monoclinic Ba2S2SnTe2 (space group P21/m, #11) by HSE06 + spin-orbit coupling → undoped Seebeck coefficient (600 K) -315 μV/K, undoped Seebeck coefficient (900 K) -296 μV/K
(0 0 1) monoclinic IrPSb surface (space group P21/c, #14), Sb termination above P, from the bulk band edges by HSE06 → surface electron affinity 3.70 eV
trigonal Al2F9In (space group P321, #150) by r2SCAN (remark: signs depend on the cell's orientation) → second-harmonic coefficient (d11) 0.21 pm/V
tetragonal GeNiPt (space group P4/nmm, #129) by HSE06 → calculated band gap with spin-orbit coupling 0.00 eV
Be4SeO7 (space group F-43m) by PET-OMat-S+D3(BJ) (machine-learned potential) → lowest optical phonon at the zone centre (negative if imaginary) 159.3 cm⁻¹
geikielite (MgO3Ti) by r2SCAN shifted to the HSE06 gap → refractive index at 589 nm (across c) 2.16, refractive index at 589 nm (along c) 1.98 [observed: refractive index 2.31 (geikielite, single crystal, in the basal plane, natural mineral), refractive index 1.96 (geikielite, at 589 nm, along c)]
cubic Ba2O6TiZr (space group Fm-3m, #225), Va_{Ti} defect by HSE06 (remark: further charges may be stable) → transition level above valence band (+1/0) 1.05 eV, transition level below conduction band (+1/0) 2.82 eV, transition level above valence band (0/-4) 1.29 eV, transition level below conduction band (0/-4) 2.58 eV
tetragonal Hf4PdZn3 (space group P4/mmm, #123) by r2SCAN → width of hyperbolic range 0.00 eV, mean interband ε2 from 800 to 2500 nm 36
tetragonal BO4Ta (space group I41/amd, #141), temperature: 300 by r2SCAN → lattice thermal conductivity along c at 300 K by the Boltzmann equation in r2SCAN 52.12 W/(m K)
monoclinic O5SrTeZn (space group C2/c, #15) by HSE06 → calculated band gap 3.66 eV
triclinic Ca4N4Zr (space group P-1, #2) by r2SCAN → lattice thermal conductivity in its best direction at 300 K by the Boltzmann equation in r2SCAN 7.74 W/(m K)
hexagonal Ge3Hf5 (space group P63/mcm, #193) by r2SCAN → shear modulus 82.0 GPa, Young's modulus 206 GPa, Poisson ratio 0.26, density 12.2 g/cm³, hydrostatic bulk modulus 141 GPa, universal anisotropy index 0.17
Hf(0001) deposited on rock salt-type NbN(110) by r2SCAN+rVV10 → spacing 1.64 Å
tetragonal BaCoMoP2 (space group I-4m2, #119) by r2SCAN → mean Bader charge (Ba) 1.32 e, mean Bader charge (Mo) 0.75 e, mean Bader charge (Co) 0.16 e, mean Bader charge (P) -1.11 e
monoclinic Ba2CdMgSe6Zn2 (space group C2/m, #12) by r2SCAN → lowest optical phonon at the zone centre (negative if imaginary) 40.05 cm⁻¹, mean electronic relative permittivity 6.025, long-wavelength refractive index (mean over directions) 2.455
rhombohedral Nb2Ru3Si2 (space group R3m, #160) by r2SCAN + spin-orbit coupling (remark: The undoped crystal's own electrons and holes change the coefficient by 10 μV/K or more up to 10¹⁸ per cm³ at 300 K, up to 10²⁰ at 600 K and up to 10²⁰ at 900 K, and the second set's often at heavier doping and lower temperature too. Those values, of which some even have their sign reversed, hang on the gap, and on giving electrons and holes the same relaxation time. HSE06 gives these bands a gap of 0.65 eV) → undoped Seebeck coefficient with scattering by density of states (300 K) -310 μV/K, undoped Seebeck coefficient with scattering by density of states (600 K) -220 μV/K, undoped Seebeck coefficient with scattering by density of states (900 K) -178 μV/K
ZnTe (space group F-43m), +1.5% uniaxial strain along [111], other dimensions held by LDA → calculated band gap 0.89 eV [observed: unstrained ZnTe (cubic, F-43m): band gap 2.25 eV (300 K)]
TaNi2Se6 (space group C2/m) by r2SCAN+rVV10 → magnetisation 0.057 T, spin polarisation at Fermi level 64 %
tetragonal Ge3KMn5 (space group P4/mmm, #123) by r2SCAN → shear modulus 38 GPa, Young's modulus 91 GPa
rhombohedral In2N7Sc2Y3 (space group R-3m, #166) by PBEsol → formation energy -1.29 eV per atom
A15 PtTa3 by optB88-vdW → density of states within about 0.2 eV of the Fermi level 1.208 states/eV per atom
monoclinic CaO6Ta2 (space group C2/m, #12) by r2SCAN → mean on site force constant (Ca) 107 N/m, mean on site force constant (Ta) 635 N/m, mean on site force constant (O) 251 N/m
triclinic BeCu7Lu6Pt14 (space group P-1, #2) by r2SCAN → formation energy -0.84 eV per atom
Ti5O9 (space group P-1) by r2SCAN+U → hole mass (at 3° from a) 17 m_e
GaAsO4·H2O (space group C2/c) by r2SCAN → formation energy -1.46 eV per atom
monoclinic GeNi2Y2 (space group C2/c, #15) by r2SCAN → mean Bader basin volume (Y) 15.7 Å³, mean Bader basin volume (Ni) 18.2 Å³, mean Bader basin volume (Ge) 22.8 Å³
MgSe2 (space group Pnnm), at 300 K by r2SCAN → frequency below which heat is carried in 100 nm grains (50%) 70 cm-1, frequency below which heat is carried in 100 nm grains (90%) 115 cm-1
monoclinic C6H6ClN (space group P21/c, #14) by r2SCAN+rVV10 → electron density of states mass 14 m_e, effective density of conduction states at 300 K 1.3e+21 per cm³, distance to the next conduction band 0.00 eV, hole mass 5.2 m_e, hole density of states mass 8.3 m_e, effective density of valence states at 300 K 6e+20 per cm³
monoclinic Ba2CuOP (space group P21/m, #11) by r2SCAN → rms displacement along one axis at 0 K (Ba) 0.040 Å, rms displacement along one axis at 0 K (Cu) 0.047 Å, rms displacement along one axis at 0 K (P) 0.054 Å, rms displacement along one axis at 0 K (O) 0.069 Å
β-MoNi4 by r2SCAN → mean interband ε2 from 800 to 2500 nm 52
orthorhombic Ag3Ba4Cu (space group Pmm2, #25) by r2SCAN → permittivity at 633 nm (ε1) -5.4, permittivity at 633 nm (ε2) 8.5
hexagonal Cr3FO12Sr5 (space group P63, #173) by r2SCAN+U shifted to the HSE06 gap → calculated onset above band gap 0.07 eV, onset of direct absorption at 10 per μm 4.22 eV, direct absorption at 589 nm 0.00 per μm, efficiency of an ideal solar cell 0.5 μm thick by direct absorption 9.2 %